{"compound": "Ge1 Zr3", "space_group": "I-4", "method": "DFT-r2SCAN", "electrons per atom (filled shells, Zr 4d)": 3.1, "band centre from the Fermi level (filled shells, Zr 4d) [eV]": -1.35, "electrons per atom (filled shells, Ge 4s)": 1.3, "band centre from the Fermi level (filled shells, Ge 4s) [eV]": -8.83, "electrons per atom (filled shells, Ge 4p)": 3.1, "band centre from the Fermi level (filled shells, Ge 4p) [eV]": -2.71}
{"compound": "Ga1 Ir3 V2", "space_group": "P4/mmm", "method": "DFT-r2SCAN", "electrons per atom (filled shells, V 3d)": 3.8, "band centre from the Fermi level (filled shells, V 3d) [eV]": -2.46, "electrons per atom (filled shells, Ir 5d)": 8.0, "band centre from the Fermi level (filled shells, Ir 5d) [eV]": -3.56, "electrons per atom (filled shells, Ga 4s)": 1.0, "band centre from the Fermi level (filled shells, Ga 4s) [eV]": -8.29}
{"compound": "C6H13Cl2Fe2NO11", "space_group": "Cc", "method": "r2SCAN+U+rVV10", "electrons per atom (filled shells, N 2p)": 3.9, "band centre from the valence band top (filled shells, N 2p) [eV]": -6.44, "electrons per atom (filled shells, H 1s)": 0.5, "band centre from the valence band top (filled shells, H 1s) [eV]": -5.12, "electrons per atom (filled shells, Fe 3d)": 5.7, "band centre from the valence band top (filled shells, Fe 3d) [eV]": -5.49}
{"compound": "Y6Zn2Bi", "space_group": "Immm", "method": "DFT-r2SCAN", "electrons per atom (filled shells, Bi 6p)": 3.8, "band centre from the Fermi level (filled shells, Bi 6p) [eV]": -3.16}